First-principles data

According to r²SCAN, Rb₂LiTlCl₆ (Fm3̄m) has a lowest zone-centre optic mode frequency (negative when imaginary) of -35.96 cm⁻¹, an orientationally averaged electronic relative permittivity εr,∞ of 3.078, a long-wavelength refractive index n∞ averaged over polarisation directions of 1.754 and a ne − no of 0.000.
At the SevenNet-l3i5+D3(BJ) (machine-learned potential) level, SrZn₂F₆ (C2/m) shows a lowest zone-centre optic mode frequency (negative when imaginary) of 71.51 cm⁻¹.
According to PBEsol, MgCdTeS (Pm) (+3.6% [001]/[010] shear strain) has a lowest zone-centre optic mode frequency (negative when imaginary) of 24.55 cm⁻¹.
At the PBEsol level, Ru₂Cu (P6̄m2) (using the Ru₂Rh cell parameters) shows a lowest zone-centre optic mode frequency (negative when imaginary) of 58.86 cm⁻¹.
At the CHGNet 0.3.0 (machine-learned potential) level, L12 TiPd₃ (+3% strain along [111], no Poisson relaxation) shows a lowest zone-centre optic mode frequency (negative when imaginary) of 42.79 cm⁻¹.
According to MACE-MPA-0+D3(BJ) (machine-learned potential), α-Bi2SeO5 (Aem2) has a lowest zone-centre optic mode frequency (negative when imaginary) of -37.37 cm⁻¹.
At the MACE-MPA-0 (machine-learned potential) level, MnFeCoSi (F4̄3m) shows a lowest zone-centre optic mode frequency (negative when imaginary) of 226.0 cm⁻¹.
At the r²SCAN level, Lu₂AlGaN₄ (C2/m) (using the Sc₂AlGaN₄ cell parameters) shows a lowest zone-centre optic mode frequency (negative when imaginary) of 126.0 cm⁻¹, an orientationally averaged electronic relative permittivity εr,∞ of 7.520 and a long-wavelength refractive index n∞ averaged over polarisation directions of 2.742.